| compound | space group | theory | remark | result |
|---|---|---|---|---|
| Cs2TlAsTe3 | P213 | r²SCAN+rVV10 | - | net spin moment 0.00 Bohr magnetons per atom |
| Co2RhNi3Zn6 | Immm, orthorhombic | PBEsol | - | B0 183 GPa |
| Hf2CoCu | P4/mmm, tetragonal | r2SCAN | - | net spin moment 0.12 Bohr magnetons per atom |
| amorphous Si0.5N0.35H0.15 (mass density 2.273 g cm⁻³) | - | r²SCAN+rVV10 | a learned potential made the glass; this method failed its lab check; its conductivities tend to be low | Allen-Feldman thermal conductivity at 600 K 0.904 W/mK |